Calculated properties

- molybdenum vanadium carbide (MoVC₂), (101̄0)-oriented slab, approximately 10 Å thick, with Ge on the outermost C sites: r²SCAN DOS near EF (about ±0.2 eV) 0.760 states/eV per atom
- hexagonal Hf₃IrAu₂Al₃ intermetallic (#189), (101̄0) slab, film 11.6 angstroms in thickness: SG4 DOS near EF (about ±0.2 eV) 0.514 states/eV per atom
- orthorhombic Ag₄Al₃ intermetallic (#71): WC DOS near EF (about ±0.2 eV) 0.266 states/eV per atom
- orthorhombic ZrRh intermetallic (#63): r2SCAN+rVV10 DOS near EF (about ±0.2 eV) 0.698 states/eV per atom, Fermi-surface average of vF 4.048 10⁵ m/s
- monoclinic manganese vanadium sulfide (Mn₂VS₄) (#12): TM DOS near EF (about ±0.2 eV) 0.606 states/eV per atom, spin polarization near the Fermi level -32.24 %, largest atomic spin magnetic moment 2.194 μ_B
- CoPtNi2Ge2 (P4mm), on the lattice of PdPtNi2Ge2: GGA-PBEsol DOS near EF (about ±0.2 eV) 0.741 states/eV per atom, spin polarization near the Fermi level -48.82 %, largest atomic spin magnetic moment 0.535 μ_B
- Ti3Se5Te (P3m1): r2SCAN+D3(BJ) DOS near EF (about ±0.2 eV) 0.291 states/eV per atom
- Cr (Im-3m), +0.5% biaxial strain in the (001) plane: r²SCAN DOS near EF (about ±0.2 eV) 0.624 states/eV per atom, Fermi-surface average of vF 5.599 10⁵ m/s, strain energy 1.039 meV atom⁻¹, average in-plane stress (σxx + σyy)/2 (tensile > 0) 2.956 GPa
- rhombohedral ordered TiW₀.₅Mo₀.₅C₂ (#160): LDA DOS near EF (about ±0.2 eV) 0.359 states/eV per atom
- orthorhombic ordered SrRu₂Si₁.₅Ge₀.₅ (#38), under an applied pressure of 5 GPa: optB86b-vdW DOS near EF (about ±0.2 eV) 0.377 states/eV per atom
- tetragonal barium manganese rhodium phosphide (BaMnRhP₂) (#119): SOGGA DOS near EF (about ±0.2 eV) 0.505 states/eV per atom
- orthorhombic CaMg₃La₂Ir₄ intermetallic (#21): GGA-PBEsol DOS near EF (about ±0.2 eV) 0.422 states/eV per atom
- PtPdGeSi (Pm), +1% uniaxial strain along [001]: rSCAN DOS near EF (about ±0.2 eV) 0.254 states/eV per atom
- orthorhombic Ge1 Pd1 Si1 Y1 (#63), +0.5% biaxial strain parallel to (010): WC DOS near EF (about ±0.2 eV) 0.320 states/eV per atom
- HfTa5Mo4 (P4/mmm): HISS DOS near EF (about ±0.2 eV) 0.749 states/eV per atom
- trigonal ordered Ta₀.₅Nb₀.₅SSe (#156): LDA DOS near EF (about ±0.2 eV) 0.863 states/eV per atom
- MoNiCu (P-6m2), (11-20) surface, 10.2 Å film: LDA DOS near EF (about ±0.2 eV) 1.010 states/eV per atom
- monoclinic barium strontium gold oxide (Ba₃SrAu₂O) (#12), -0.5% uniaxial deformation along [010]: r²SCAN DOS near EF (about ±0.2 eV) 0.748 states/eV per atom, strain energy 0.146 meV atom⁻¹, σ (uniaxial, tension positive) -0.160 GPa
- orthorhombic indium tin antimonide (InSnSb₂) (#65), lattice parameters set to AuSnSb₂ values: mBEEF DOS near EF (about ±0.2 eV) 0.518 states/eV per atom
- tetragonal ordered Cd₀.₅Hg₀.₅O (#129): LDA DOS near EF (about ±0.2 eV) 0.131 states/eV per atom
- LaMoNAs (P4/nmm): r2SCAN+SOC DOS near EF (about ±0.2 eV) 0.582 states/eV per atom
- Ti2CoAl3 (P4/mmm), on the lattice of Mn2CoAl3: r²SCAN DOS near EF (about ±0.2 eV) 0.711 states/eV per atom
- CaZnGe (P-62m), (10-10) surface, 11.9 Å film: LDA DOS near EF (about ±0.2 eV) 0.264 states/eV per atom
- trigonal Ag₃In₂ intermetallic (#164): WC DOS near EF (about ±0.2 eV) 0.261 states/eV per atom
- tetragonal titanium niobium cobalt silicide (TiNbCo₂Si₄) (#115): r²SCAN (remark: doubtful: the average over energy may be far from the value at the Fermi level itself, and can even change the other way) DOS near EF (about ±0.2 eV) 0.668 states/eV per atom
- Nb2CP2 (C2/m): LDA DOS near EF (about ±0.2 eV) 0.312 states/eV per atom
- tetragonal zirconium selenide (Zr₅Se₄) (#87), (110) slab, film 7.3 angstroms in thickness: GGA-PBEsol (remark: doubtful) DOS near EF (about ±0.2 eV) 0.500 states/eV per atom
- tetragonal Cr₈Ru intermetallic (#139), (110) slab, film 18.1 angstroms in thickness: optB86b-vdW DOS near EF (about ±0.2 eV) 1.122 states/eV per atom
- orthorhombic zinc germanide (ZnGe) (#36): LDA (remark: doubtful) DOS near EF (about ±0.2 eV) 0.320 states/eV per atom
- rhombohedral Ni₄Au intermetallic (#166), under an applied pressure of 8 GPa: MS1 (remark: doubtful: the cells may be in different spin or electronic states, so their differences needn't come from the stated change) DOS near EF (about ±0.2 eV) 0.902 states/eV per atom, spin polarization near the Fermi level -66.94 %, largest atomic spin magnetic moment 0.834 μ_B
- tetragonal lanthanum platinum gold silicide (LaPtAuSi₂) (#129): SCAN+rVV10 DOS near EF (about ±0.2 eV) 0.307 states/eV per atom
- trigonal SrLaIr₂Ga₂ intermetallic (#164), (112̄0) slab, film 6.4 angstroms in thickness: vdW-DF-cx DOS near EF (about ±0.2 eV) 0.611 states/eV per atom